When monoclinic NiS6F2 (space group C2/m, #12) is calculated with r2SCAN+rVV10, the mean atoms-in-molecules (AIM) basin volume for Ni is 10.5 Å3, the mean atoms-in-molecules (AIM) basin volume for S is 19.5 Å3 and the mean atoms-in-molecules (AIM) basin volume for F is 14.0 Å3.

When monoclinic Cs3InO3 (cesium indium oxide) (space group C2/m, #12) is calculated with r2SCAN+rVV10, the mean atoms-in-molecules (AIM) basin volume for Cs is 33.6 Å3, the mean atoms-in-molecules (AIM) basin volume for In is 15.9 Å3 and the mean atoms-in-molecules (AIM) basin volume for O is 18.4 Å3.

We ran DFT (r2SCAN) on NaLi3Pa2Se6 (space group C2/m) and found that its mean atoms-in-molecules (AIM) basin volume for Na is 9.2 Å3, its mean atoms-in-molecules (AIM) basin volume for Li is 4.2 Å3, its mean atoms-in-molecules (AIM) basin volume for Pa is 21.4 Å3 and its mean atoms-in-molecules (AIM) basin volume for Se is 37.6 Å3.

We ran DFT (r2SCAN) on monoclinic Ca4Ag2Au5 intermetallic (space group P2/m, #10) and found that its mean atoms-in-molecules (AIM) basin volume for Ca is 13.9 Å3, its mean atoms-in-molecules (AIM) basin volume for Ag is 26.0 Å3 and its mean atoms-in-molecules (AIM) basin volume for Au is 29.7 Å3.

When tetragonal MoFeNiPt intermetallic (space group I-4m2, #119) is calculated with DFT (r2SCAN), the mean atoms-in-molecules (AIM) basin volume for Mo is 13.3 Å3, the mean atoms-in-molecules (AIM) basin volume for Fe is 10.6 Å3, the mean atoms-in-molecules (AIM) basin volume for Ni is 11.2 Å3 and the mean atoms-in-molecules (AIM) basin volume for Pt is 17.9 Å3.

When orthorhombic Y6Ir5Ag intermetallic (space group Immm, #71) is calculated with DFT (r2SCAN), the mean atoms-in-molecules (AIM) basin volume for Y is 14.1 Å3, the mean atoms-in-molecules (AIM) basin volume for Ir is 27.5 Å3 and the mean atoms-in-molecules (AIM) basin volume for Ag is 23.0 Å3.

We ran DFT (r2SCAN) on tetragonal Au8In intermetallic (space group I4/mmm, #139) and found that its mean atoms-in-molecules (AIM) basin volume for Au is 18.3 Å3 and its mean atoms-in-molecules (AIM) basin volume for In is 14.9 Å3.

We ran DFT (r2SCAN) on TbAlTeO6 (space group P312) and found that its mean atoms-in-molecules (AIM) basin volume for Tb is 14.3 Å3, its mean atoms-in-molecules (AIM) basin volume for Al is 3.2 Å3, its mean atoms-in-molecules (AIM) basin volume for Te is 8.3 Å3 and its mean atoms-in-molecules (AIM) basin volume for O is 13.6 Å3.

We ran r2SCAN+rVV10 on BaAl2Sb2 (space group R-3m) and found that its mean atoms-in-molecules (AIM) basin volume for Ba is 29.1 Å3, its mean atoms-in-molecules (AIM) basin volume for Al is 13.4 Å3 and its mean atoms-in-molecules (AIM) basin volume for Sb is 48.0 Å3.

We ran r2SCAN+rVV10 on orthorhombic Na4Ba3As4 (sodium barium arsenide) (space group Immm, #71) and found that its mean atoms-in-molecules (AIM) basin volume for Na is 9.7 Å3, its mean atoms-in-molecules (AIM) basin volume for Ba is 30.1 Å3 and its mean atoms-in-molecules (AIM) basin volume for As is 43.5 Å3.

We ran DFT (r2SCAN) on tetragonal Mg4ZrZn5 intermetallic (space group P4/mmm, #123) and found that its mean atoms-in-molecules (AIM) basin volume for Mg is 6.3 Å3, its mean atoms-in-molecules (AIM) basin volume for Zr is 17.2 Å3 and its mean atoms-in-molecules (AIM) basin volume for Zn is 26.4 Å3.

When Sr2U3S8 (space group C2/m) is calculated with r2SCAN+rVV10, the mean atoms-in-molecules (AIM) basin volume for Sr is 20.6 Å3, the mean atoms-in-molecules (AIM) basin volume for U is 19.7 Å3 and the mean atoms-in-molecules (AIM) basin volume for S is 34.1 Å3.